DFT results

When K3Sb2Cl9 (P-3m1) is calculated with r2SCAN+rVV10, the electrons per atom (filled shells, K 3p) is 6.0, the band centre from the valence band top (filled shells, K 3p) is -13.88 eV, the electrons per atom (filled shells, Sb 5s) is 1.9, the band centre from the valence band top (filled shells, Sb 5s) is -7.83 eV, the electrons per atom (filled shells, Sb 5p) is 2.0 and the electrons per atom (filled shells, Cl 3p) is 5.5.
We ran DFT (r2SCAN) on the lead gallium oxide PbGa2O4 (Ama2, orthorhombic) and found that its electrons per atom (filled shells, Pb 6s) is 1.8, its band centre from the valence band top (filled shells, Pb 6s) is -5.04 eV, its electrons per atom (filled shells, Pb 6p) is 0.9, its band centre from the valence band top (filled shells, Pb 6p) is -2.20 eV, its electrons per atom (filled shells, Ga 4s) is 0.5 and its band centre from the valence band top (filled shells, Ga 4s) is -5.47 eV.
When LaNi2SnSb (P4/nmm) is calculated with DFT (r2SCAN), the electrons per atom (filled shells, Sn 5s) is 1.4, the band centre from the Fermi level (filled shells, Sn 5s) is -7.85 eV, the electrons per atom (filled shells, Sn 5p) is 2.8, the band centre from the Fermi level (filled shells, Sn 5p) is -3.27 eV, the electrons per atom (filled shells, Sb 5s) is 1.5 and the band centre from the Fermi level (filled shells, Sb 5s) is -10.08 eV.
We ran DFT (r2SCAN) on Ca2AsN3 (Cmce, orthorhombic) and found that its electrons per atom (filled shells, As 4s) is 0.7, its band centre from the valence band top (filled shells, As 4s) is -11.27 eV, its electrons per atom (filled shells, As 4p) is 1.5, its band centre from the valence band top (filled shells, As 4p) is -5.02 eV, its electrons per atom (filled shells, N 2p) is 4.5 and its band centre from the valence band top (filled shells, N 2p) is -2.21 eV.
We ran r2SCAN+U on the lithium vanadium oxide Li2V18O39 (C2/m, monoclinic) and found that its electrons per atom (filled shells, V 3d) is 2.9, its band centre from the Fermi level (filled shells, V 3d) is -4.35 eV, its electrons per atom (filled shells, O 2p) is 4.8 and its band centre from the Fermi level (filled shells, O 2p) is -4.47 eV.
We ran r2SCAN+rVV10 on C3H2K2O5 (P21/c) and found that its electrons per atom (filled shells, K 3p) is 6.0, its band centre from the valence band top (filled shells, K 3p) is -11.10 eV, its electrons per atom (filled shells, H 1s) is 0.5, its band centre from the valence band top (filled shells, H 1s) is -5.27 eV, its electrons per atom (filled shells, C 2p) is 2.0 and its band centre from the valence band top (filled shells, C 2p) is -5.42 eV.
We ran r2SCAN+rVV10 on XeTe4O4F20 (P-1, triclinic) and found that its electrons per atom (filled shells, Xe 5p) is 3.6, its band centre from the valence band top (filled shells, Xe 5p) is -4.51 eV, its electrons per atom (filled shells, Te 5s) is 0.7, its band centre from the valence band top (filled shells, Te 5s) is -9.66 eV, its electrons per atom (filled shells, Te 5p) is 1.0 and its band centre from the valence band top (filled shells, Te 5p) is -5.56 eV.
We ran DFT (r2SCAN) on CoNb4S8 (P63/mmc) and found that its electrons per atom (filled shells, Co 3d) is 7.6, its band centre from the Fermi level (filled shells, Co 3d) is -2.30 eV, its electrons per atom (filled shells, Nb 4d) is 4.1, its electrons per atom (filled shells, S 3p) is 4.4 and its band centre from the Fermi level (filled shells, S 3p) is -3.64 eV.
We ran r2SCAN+U on the actinium copper oxide Ac2CuO4 (I4/mmm, tetragonal) and found that its electrons per atom (filled shells, Cu 3d) is 9.2, its band centre from the valence band top (filled shells, Cu 3d) is -3.53 eV, its electrons per atom (filled shells, Ac 6d) is 1.1, its band centre from the valence band top (filled shells, Ac 6d) is -2.66 eV, its electrons per atom (filled shells, Ac 5f) is 0.4 and its band centre from the valence band top (filled shells, Ac 5f) is -2.21 eV.
We ran DFT (r2SCAN) on intermetallic LaRhAl4 (Pmma, orthorhombic) and found that its electrons per atom (filled shells, Al 3p) is 2.0 and its band centre from the Fermi level (filled shells, Al 3p) is -3.62 eV.
When intermetallic Pd5Cu2Au (I4/mmm, tetragonal) is calculated with DFT (r2SCAN), the electrons per atom (filled shells, Pd 4d) is 9.4, the band centre from the Fermi level (filled shells, Pd 4d) is -2.51 eV, the electrons per atom (filled shells, Cu 3d) is 9.8, the band centre from the Fermi level (filled shells, Cu 3d) is -2.06 eV, the electrons per atom (filled shells, Au 5d) is 9.7 and the band centre from the Fermi level (filled shells, Au 5d) is -4.41 eV.
When intermetallic VCoRhCu (F-43m, cubic) is calculated with DFT (r2SCAN), the electrons per atom (filled shells, V 3d) is 3.9, the band centre from the Fermi level (filled shells, V 3d) is -2.35 eV, the electrons per atom (filled shells, Co 3d) is 7.8, the band centre from the Fermi level (filled shells, Co 3d) is -2.17 eV, the electrons per atom (filled shells, Rh 4d) is 8.3 and the band centre from the Fermi level (filled shells, Rh 4d) is -3.26 eV.
We ran r2SCAN+rVV10 on the barium vanadium fluoride BaV2F12 (C2, monoclinic) and found that its electrons per atom (filled shells, Ba 5p) is 6.0, its band centre from the valence band top (filled shells, Ba 5p) is -8.12 eV, its electrons per atom (filled shells, V 3d) is 2.6, its band centre from the valence band top (filled shells, V 3d) is -3.43 eV, its electrons per atom (filled shells, F 2p) is 5.5 and its band centre from the valence band top (filled shells, F 2p) is -1.69 eV.
When intermetallic Sr2PtCu (P21/m, monoclinic) is calculated with DFT (r2SCAN), the electrons per atom (filled shells, Pt 5d) is 9.5, the band centre from the Fermi level (filled shells, Pt 5d) is -2.94 eV, the electrons per atom (filled shells, Cu 3d) is 9.9 and the band centre from the Fermi level (filled shells, Cu 3d) is -2.77 eV.
We ran DFT (r2SCAN) on BaY2PtO5 (P4/mbm) and found that its electrons per atom (filled shells, Ba 5p) is 5.9, its band centre from the valence band top (filled shells, Ba 5p) is -11.77 eV, its electrons per atom (filled shells, Y 4d) is 1.2, its band centre from the valence band top (filled shells, Y 4d) is -3.36 eV, its electrons per atom (filled shells, Pt 5d) is 8.3 and its band centre from the valence band top (filled shells, Pt 5d) is -2.55 eV.
When intermetallic Cu14AuGa (Amm2, orthorhombic) is calculated with DFT (r2SCAN), the electrons per atom (filled shells, Cu 3d) is 9.8, the band centre from the Fermi level (filled shells, Cu 3d) is -3.01 eV, the electrons per atom (filled shells, Au 5d) is 9.7, the band centre from the Fermi level (filled shells, Au 5d) is -5.79 eV, the electrons per atom (filled shells, Ga 4s) is 1.4 and the band centre from the Fermi level (filled shells, Ga 4s) is -7.39 eV.